First-principles data

compound & symmetry & functional & number of interstitial electrons per formula unit \\
\hline
orthorhombic InCa6Si2 & Immm & r²SCAN & 0.60 \\
tetragonal In3CuSc12 & P4/mmm & r²SCAN & 0.65 \\
monoclinic CaSr7Ba5 & C2/m & r²SCAN & 0.08 \\
Y6AgIn2 & P42/mnm & r²SCAN & 0.21 \\
cubic GaNi6Ca12 & Im-3 & r²SCAN & 0.87 \\
Sr7Ca2 & P-62m & r²SCAN & 0.18 \\
Sr5O4 & I4/m & r²SCAN & 0.82 \\